crystal & space group & case & functional & remark & result \\
\hline
Ni12Co5Y2 & No. 166 & - & r²SCAN & - & magnetic moment on the yttrium atom -0.14 μ_B \\
ordered Ga2Sb0.5As0.5Bi & No. 82 & - & MACE-MPA-0 (machine-learned potential) & - & enthalpy of formation -0.10 eV/atom \\
Sr3As4 & Fdd2 & holes & r²SCAN+SOC & The undoped crystal's own electrons and holes change the coefficient by 10 μV/K or more up to 10¹⁸ per cm³ at 600 K and up to 10¹⁹ at 900 K, and the second set's often at heavier doping and lower temperature too. Those values, of which some even have their sign reversed, hang on the gap, and on giving electrons and holes the same relaxation time. r2SCAN usually makes a gap too narrow. HSE06 gives these bands a gap of 1.12 eV & (S²σ/τ)_max at T = 300 K 11 ×10¹⁰ W/(m K² s); (S²σ/τ)_max at T = 600 K 18 ×10¹⁰ W/(m K² s); (S²σ/τ)_max at T = 900 K 25 ×10¹⁰ W/(m K² s) \\
AuCuSeS3(001) slab & No. 11 & S termination above Cu, from the bulk band edges & HSE06 & - & surface ionization potential (IP) 5.69 eV \\
silver aluminum disulfide & No. 166 & - & r²SCAN & - & effective mass of electrons 0.41 m_e \\
AlB2-type TaB2 & P6/mmm & dilute Sb solute & r²SCAN & it replaces Ta; with a chemical potential of -1.32 eV for the replaced atom & impurity solution energy relative to its pure element 6.35 eV \\
Sn5AsTe4 & No. 139 & - & r²SCAN+rVV10 & - & reflectance at 450 nm 71 %; reflectance at 550 nm 76 %; reflectance at 633 nm 78 %; reflectance at 650 nm 77 % \\
Ni3Sc & No. 221 & - & r²SCAN & - & net magnetic moment μ 0.15 μ_B/atom \\
V2MgI6 & No. 12 & - & HISS & - & net magnetic moment μ 0.67 μ_B/atom \\
ordered ScTe0.5Se0.5 & No. 160 & - & HSE06 & - & theoretical electronic band gap 0.00 eV \\
Mo2WSSe5 & No. 8 & - & rev-vdW-DF2 & - & enthalpy of formation -0.70 eV/atom \\
zincblende zinc(II) selenide & - & complex formed by a selenium monovacancy and a nitrogen dopant on a selenium site (V(Se)–N(Se)) & HSE06 & shallow levels aren't counted & highest stable q 1 e; q_min (most negative stable charge) -1 e \\